Formula  Space group  System  Theory  Remark  Result
Li6UO6  R-3m, #166  free holes  r2SCAN with spin–orbit coupling  -  (PF/τ)_max (300 K) 7.0 ×10¹⁰ W/(m K² s); (PF/τ)_max (600 K) 18 ×10¹⁰ W/(m K² s); (PF/τ)_max (900 K) 22 ×10¹⁰ W/(m K² s)
Ba2Ta6O15(TeO3)2  C2/m, #12  free holes  HSE06 with spin–orbit coupling  -  (PF/τ)_max (300 K) 12 ×10¹⁰ W/(m K² s); (PF/τ)_max (600 K) 18 ×10¹⁰ W/(m K² s); (PF/τ)_max (900 K) 20 ×10¹⁰ W/(m K² s)
Ba3Si2P4  C2/c, #15  free holes  r2SCAN with spin–orbit coupling  The undoped crystal's own electrons and holes change the coefficient by 10 μV/K or more up to 10¹⁹ per cm³ at 900 K, and the second set's often at heavier doping and lower temperature too. Those values, of which some even have their sign reversed, hang on the gap, and on giving electrons and holes the same relaxation time. r2SCAN usually makes a gap too narrow. HSE06 gives these bands a gap of 1.24 eV  (PF/τ)_max (300 K) 8.2 ×10¹⁰ W/(m K² s); (PF/τ)_max (600 K) 15 ×10¹⁰ W/(m K² s); (PF/τ)_max (900 K) 19 ×10¹⁰ W/(m K² s)
Sr4Bi2O  I4/mmm, #139  free holes  r2SCAN with spin–orbit coupling  The undoped crystal's own electrons and holes change the coefficient by 10 μV/K or more up to 10¹⁸ per cm³ at 900 K, and the second set's often at heavier doping and lower temperature too. Those values hang on the gap, and on giving electrons and holes the same relaxation time. r2SCAN usually makes a gap too narrow. HSE06 gives these bands a gap of 0.86 eV  (PF/τ)_max (300 K) 5.1 ×10¹⁰ W/(m K² s); (PF/τ)_max (600 K) 13 ×10¹⁰ W/(m K² s); (PF/τ)_max (900 K) 20 ×10¹⁰ W/(m K² s)
CuBSeS  I2_12_12_1, #24  conduction electrons  HSE06 with spin–orbit coupling  -  (PF/τ)_max (300 K) 7.5 ×10¹⁰ W/(m K² s); (PF/τ)_max (600 K) 22 ×10¹⁰ W/(m K² s); (PF/τ)_max (900 K) 39 ×10¹⁰ W/(m K² s)
Mg2Si2As3P  C2, #5  free holes  HSE06 with spin–orbit coupling  -  highest power factor normalised by the relaxation time at room temperature with a Seebeck coefficient of magnitude no less than 100 microvolts per K 11 ×10¹⁰ W/(m K² s)
Sr2CaIn2As4  C2/m, #12  conduction electrons  r2SCAN with spin–orbit coupling  The undoped crystal's own electrons and holes change the coefficient by 10 μV/K or more up to 10¹⁸ per cm³ at 600 K and up to 10¹⁹ at 900 K, and the second set's often at heavier doping and lower temperature too. Those values hang on the gap, and on giving electrons and holes the same relaxation time. r2SCAN usually makes a gap too narrow. HSE06 gives these bands a gap of 0.73 eV  (PF/τ)_max (300 K) 9.6 ×10¹⁰ W/(m K² s); (PF/τ)_max (600 K) 24 ×10¹⁰ W/(m K² s); (PF/τ)_max (900 K) 37 ×10¹⁰ W/(m K² s)
CdGa4Sb4S  R3m  electrons  HSE06 with spin–orbit coupling  -  (PF/τ)_max (900 K) 42 ×10¹⁰ W/(m K² s)
GeAs4Se8  F-43m, #216  free holes  HSE06 with spin–orbit coupling  -  (PF/τ)_max (300 K) 23 ×10¹⁰ W/(m K² s); (PF/τ)_max (600 K) 47 ×10¹⁰ W/(m K² s); (PF/τ)_max (900 K) 66 ×10¹⁰ W/(m K² s)
BaSr2AlO4F  I4/mcm, #140  free holes  HSE06 with spin–orbit coupling  -  (PF/τ)_max (300 K) 16 ×10¹⁰ W/(m K² s); (PF/τ)_max (600 K) 30 ×10¹⁰ W/(m K² s); (PF/τ)_max (900 K) 34 ×10¹⁰ W/(m K² s)
Zn2In2S5  R3m, #160  free holes  r2SCAN with spin–orbit coupling  The undoped crystal's own electrons and holes change the coefficient by 10 μV/K or more up to 10¹⁹ per cm³ at 600 K and up to 10¹⁹ at 900 K, and the second set's often at heavier doping and lower temperature too. Those values, of which some even have their sign reversed, hang on the gap, and on giving electrons and holes the same relaxation time. r2SCAN usually makes a gap too narrow. HSE06 gives these bands a gap of 0.85 eV  (PF/τ)_max (300 K) 7.4 ×10¹⁰ W/(m K² s); (PF/τ)_max (600 K) 15 ×10¹⁰ W/(m K² s); (PF/τ)_max (900 K) 20 ×10¹⁰ W/(m K² s)
Ca3(BH4)3(BO3)  Cmc21  electrons  HSE06 with spin–orbit coupling  -  (PF/τ)_max (300 K) 3.9 ×10¹⁰ W/(m K² s); (PF/τ)_max (600 K) 11 ×10¹⁰ W/(m K² s); (PF/τ)_max (900 K) 18 ×10¹⁰ W/(m K² s)
CaPtO3  Cmcm, #63  conduction electrons  r2SCAN with spin–orbit coupling  -  (PF/τ)_max (300 K) 26 ×10¹⁰ W/(m K² s); (PF/τ)_max (600 K) 53 ×10¹⁰ W/(m K² s); (PF/τ)_max (900 K) 70 ×10¹⁰ W/(m K² s)
CdSnAsP  Cc  electrons  r2SCAN with spin–orbit coupling  The undoped crystal's own electrons and holes change the coefficient by 10 μV/K or more up to 10¹⁸ per cm³ at 900 K, and the second set's often at heavier doping and lower temperature too. Those values hang on the gap, and on giving electrons and holes the same relaxation time. r2SCAN usually makes a gap too narrow. HSE06 gives these bands a gap of 0.74 eV  highest power factor normalised by the relaxation time at 900 K with a Seebeck coefficient of magnitude no less than 100 microvolts per K 4.2 ×10¹⁰ W/(m K² s)
Ba3In2O5Se  P4/mmm, #123  free holes  HSE06 with spin–orbit coupling  -  highest power factor normalised by the relaxation time at room temperature with a Seebeck coefficient of magnitude no less than 100 microvolts per K 4.5 ×10¹⁰ W/(m K² s)
Sc2TeO6  P321  electrons  HSE06 with spin–orbit coupling  -  (PF/τ)_max (300 K) 4.0 ×10¹⁰ W/(m K² s); (PF/τ)_max (600 K) 11 ×10¹⁰ W/(m K² s); (PF/τ)_max (900 K) 19 ×10¹⁰ W/(m K² s)
ZnBeGe2N4  I-4  holes  r2SCAN with spin–orbit coupling  -  highest power factor normalised by the relaxation time at room temperature with a Seebeck coefficient of magnitude no less than 100 microvolts per K 19 ×10¹⁰ W/(m K² s)
Na2PtS2  Cmc2_1, #36  free holes  r2SCAN with spin–orbit coupling  The undoped crystal's own electrons and holes change the coefficient by 10 μV/K or more up to 10¹⁸ per cm³ at 900 K, and the second set's often at heavier doping and lower temperature too. Those values hang on the gap, and on giving electrons and holes the same relaxation time. r2SCAN usually makes a gap too narrow. HSE06 gives these bands a gap of 2.26 eV  (PF/τ)_max (300 K) 34 ×10¹⁰ W/(m K² s); (PF/τ)_max (600 K) 61 ×10¹⁰ W/(m K² s); (PF/τ)_max (900 K) 74 ×10¹⁰ W/(m K² s)
BaCaSiS4  P2_1/m, #11  free holes  HSE06 with spin–orbit coupling  -  (PF/τ)_max (300 K) 9.5 ×10¹⁰ W/(m K² s); (PF/τ)_max (600 K) 19 ×10¹⁰ W/(m K² s); (PF/τ)_max (900 K) 29 ×10¹⁰ W/(m K² s)
Sr3In(BO3)3  R-3, #148  conduction electrons  HSE06 with spin–orbit coupling  -  (PF/τ)_max (300 K) 3.1 ×10¹⁰ W/(m K² s); (PF/τ)_max (600 K) 8.3 ×10¹⁰ W/(m K² s); (PF/τ)_max (900 K) 14 ×10¹⁰ W/(m K² s)
C10H18CaO5  P-1  electrons  HSE06 with spin–orbit coupling  The electrons are so heavy that they may hop rather than move in bands, which the calculation assumes  (PF/τ)_max (300 K) 2.5 ×10¹⁰ W/(m K² s); (PF/τ)_max (600 K) 2.9 ×10¹⁰ W/(m K² s); (PF/τ)_max (900 K) 3.2 ×10¹⁰ W/(m K² s)
Al3BC  P6_3/mmc, #194  conduction electrons  r2SCAN with spin–orbit coupling  The undoped crystal's own electrons and holes change the coefficient by 10 μV/K or more up to 10¹⁹ per cm³ at 900 K, and the second set's often at heavier doping and lower temperature too. Those values hang on the gap, and on giving electrons and holes the same relaxation time. r2SCAN usually makes a gap too narrow. HSE06 gives these bands a gap of 0.99 eV  highest power factor normalised by the relaxation time at 600 K with a Seebeck coefficient of magnitude no less than 100 microvolts per K 26 ×10¹⁰ W/(m K² s); highest power factor normalised by the relaxation time at 900 K with a Seebeck coefficient of magnitude no less than 100 microvolts per K 59 ×10¹⁰ W/(m K² s)
CN  Pnnm  holes  HSE06 with spin–orbit coupling  -  (PF/τ)_max (300 K) 3.9 ×10¹⁰ W/(m K² s); (PF/τ)_max (600 K) 10 ×10¹⁰ W/(m K² s); (PF/τ)_max (900 K) 18 ×10¹⁰ W/(m K² s)
KPF6  R-3, #148  free holes  HSE06 with spin–orbit coupling  The holes are so heavy that they may hop rather than move in bands, which the calculation assumes  (PF/τ)_max (300 K) 8.0 ×10¹⁰ W/(m K² s); (PF/τ)_max (600 K) 10 ×10¹⁰ W/(m K² s); (PF/τ)_max (900 K) 9.5 ×10¹⁰ W/(m K² s)